- amorphous Al2O3, interstitial O, mean over sites, Fermi level at the valence band's top, against O2 molecules: r²SCAN (remark: the same calculation in HSE06 failed its lab check; a learned potential made the glass) formation energy (charge +1) 0.97 eV, formation energy (charge 0) 0.88 eV, formation energy (charge -1) 1.99 eV, formation energy (charge -2) 2.99 eV
- a-O66.67Ti33.33, interstitial hydrogen (H(i)), mean over sites, Fermi level at the valence band's top, against H2 molecules: HSE06 (remark: this method failed its lab check; a learned potential made the glass; the carrier often lies away from the defect) formation energy (charge 0) -0.08 eV
- a-O66.67Si33.33, zirconium-on-silicon substitution (ZrSi), mean over sites, Fermi level at the valence band's top, against ω-Zr and Si: r²SCAN (remark: the same calculation in HSE06 failed its lab check; a learned potential made the glass; only 2 of 6 sites gave a value) formation energy (charge +1) -0.72 eV
- a-O66.67Zr16.67Si16.67, oxygen vacancy defect (VO), mean over sites, Fermi level at the valence band's top, against O2 molecules: HSE06 (remark: this method failed its lab check; a learned potential made the glass) formation energy (charge +2) -2.96 eV, formation energy (charge +1) 1.39 eV, formation energy (charge 0) 5.12 eV, formation energy (charge -1) 10.14 eV